AlAs$_3$In$_2$ [I$\bar{4}$m2], (116) surface, top layer AlAs3In2, then AlAs3In2 | r2SCAN+rVV10 | vertical relaxation of surface indium (negative towards the centre of the slab): -0.43 Å | vertical relaxation of surface aluminum (negative towards the centre of the slab): -0.55 Å
Ru$_4$Si$_3$ [Pnma], (100) surface, top layer Ru (out of Ru$_2$Si$_2$), then RuSi (out of Ru$_3$Si), 2 Ru (out of Ru$_3$Si), Si, RuSi$_2$ (out of Ru$_2$Si$_2$) and Si | DFT-r2SCAN | direction-averaged surface stress (tensile positive): 1.4 N/m